Simulation summary

MgGe2I6 (No. 12) by SCAN0 -> calculated electronic band gap 3.7 eV
Ba2IrO6 (No. 225), (110)-plane biaxial strain: +4.5% by DFT-HSE06 (remark: doubtful: the cell isn't fully relaxed) -> calculated electronic band gap 0.0 eV
NiPd3Pt4 (No. 12) by DFT-HSE06 -> calculated electronic band gap 0.0 eV
NaPtPaS3 (No. 63) by DFT-HSE06 -> calculated electronic band gap 1.4 eV
NbVRh2Pt2Zn2 (No. 21) by PBEsol+DMFT -> calculated electronic band gap 0.0 eV
HfAg (No. 129), sheared by +2.25% between the [100] and [001] axes by DFT-r2SCAN -> calculated electronic band gap 0.0 eV
Zr2Ir3In2 (No. 166) by vdW-DF-C09 -> calculated electronic band gap 0.0 eV
Cs2CuAsO4 (P21/m) by DFT-HSE06 -> calculated electronic band gap 3.7 eV
La5Bi4Te (No. 71) by r²SCAN+rVV10 -> calculated electronic band gap 0.0 eV
CdGaSbTe (No. 160) by r²SCAN+rVV10 -> calculated electronic band gap 0.3 eV
RbHoO2 (No. 166) by DFT-HSE06 (remark: 4f levels left out) -> calculated electronic band gap 5.1 eV
K2Ba2O3 (No. 12) by DFT-HSE06 -> calculated electronic band gap 2.3 eV
CeCd(PO4)2 (I-4m2) by DFT-HSE06 -> calculated electronic band gap 3.1 eV
Cu2As (P4/nmm) by N12-SX -> calculated electronic band gap 0.0 eV
BaTi2O3F4 (No. 12) by r²SCANh -> calculated electronic band gap 4.0 eV
KAgRu2O8 (No. 12) by DFT-HSE06 -> calculated electronic band gap 0.2 eV